Simulation summary

## CrRu2Rh6 in C2/m, -1.2% biaxial strain in the (001) plane
HSEsol results
DOS near EF (about ±0.2 eV): 0.721 states/eV per atom
energy relative to the unstrained structure: 8.006 meV atom⁻¹
direction-averaged in-plane stress σip (positive for tension): -8.677 GPa

## tetragonal YSi2 (001)/orthorhombic Cu3Sn (001) interface
r2SCAN+rVV10 results
ideal work of separation: 1.88 J/m2
shortest nearest-neighbour distance across the interface: 2.27 Å
CPD: -0.10 eV

## Cu2GaAlSe4 in I-42m
r²SCAN results
mean phonon frequency ⟨ω⟩ for Cu atoms: 122 cm^-1
mean phonon frequency ⟨ω⟩ for Ga atoms: 170 cm^-1
mean phonon frequency ⟨ω⟩ for Al atoms: 302 cm^-1
mean phonon frequency ⟨ω⟩ for Se atoms: 163 cm^-1

## Ba3CaSi2 in Ibam, interstitial Si
r2SCAN with HSE06 band edges results
remark: further charges may be stable
number of unpaired spins in charge state +1: 1
number of unpaired spins in charge state -1: 1